First-principles data

| Crystal | Symmetry | System | Functional | Remark | Result | measured |
|---|---|---|---|---|---|---|
| wurtzite CoO | P63mc | - | r²SCAN+U shifted to the HSE06 gap | - | RI at 589 nm (polarization ⊥ c) 2.10; index of refraction for c-polarized light (589 nm) 2.08 | CoO (B1, Fm-3m): refractive index 2.33 (at 589 nm); CoO (Fm-3m): refractive index 2.3 (at 589 nm) |
| C16H13N3O5 | P21 | - | r²SCAN with spin–orbit coupling | - | VB spin splitting 0.00 meV; conduction-band spin splitting 0.00 meV | - |
| orthorhombic MoPtNi₂ | Pmm2 | - | SevenNet-0 (machine-learned potential) | - | volume 13 A^3/atom | - |
| tetragonal Mn₃Al | I4/mmm | - | r²SCAN | - | reflectance at 450 nm 50 %; reflectance at 550 nm 51 %; reflectance at 633 nm 53 %; reflectance at 650 nm 53 % | - |
| hexagonal NdIr₃B₂ | P6/mmm | - | PBEsol | - | volume 13 A^3/atom | - |
| InSe | - | isolated sheet | r²SCAN | without LO-TO splitting | highest Γ-point phonon frequency 227 cm^-1 | - |
| B20 PtAl | - | - | r²SCAN+SOC | - | volume 14 A^3/atom | - |
| D023 ZrAl₃ | I4/mmm | - | r²SCAN | - | average net Bader charge per Zr atom 0.83 e; average net Bader charge per Al atom -0.28 e | - |
| Sc5SbSe4 | Immm | - | r²SCAN | - | C11 139 GPa; C12 26.9 GPa; C13 81.8 GPa; C22 196 GPa; C23 27.0 GPa; C33 140 GPa | - |
| 1L-PtSe₂ in contact with NbN(100) | - | - | r²SCAN+rVV10 | - | unrelaxed W_sep 1.63 J/m^2; interlayer distance 2.65 Å; contact work function 3.20 eV; E_vac(with sheet) − E_vac(without sheet) 1.50 eV | - |
| monoclinic CoTi₂O₅ | C2/c | - | r²SCAN+U | - | asymptotic Curie temperature -8.5 K | - |
| monoclinic SrFe₂Cl₈ | C2/c | - | r²SCAN+U+rVV10 | - | electron effective mass m_n* (density of states) 28 m_e; CB effective density of states at 300 K 3.7e+21 cm⁻³; separation between the lowest conduction band and the next one of the same spin 0.00 eV; m_h* 28 m_e; m*_DOS,h 11 m_e; hole effective density of states (Nv) at 300 K 8.8e+20 cm⁻³ | - |
| MnFe4Co2Ni | I4/mmm | neutral Mn vacancy, 32-atom cell | BEEF-vdW | - | density of states within about 0.4 eV of the Fermi energy 0.966 states/eV per atom; degree of spin polarisation around E_F -47.91 %; net magnetic moment of the simulation cell (spin only) 68.93 Bohr magnetons; maximum spin magnetic moment on a single atom 2.822 Bohr magnetons | - |
| rhombohedral RbIn₂NpBr₆ | R3 | - | r²SCAN+U | - | shortest Np–Br bond length 2.89 Å; shortest In–Br bond length 3.20 Å; shortest Rb–Br bond length 3.37 Å | - |
| Sc4BSb2 | I4/mmm | - | SevenNet-0 (machine-learned potential) | without LO-TO splitting | highest Γ-point phonon frequency 648 cm^-1 | - |
| ferrocene (C₁₀H₁₀Fe) | P2₁/c | P = 3 GPa | mBEEF | - | CBM effective mass 3.29 m_e | - |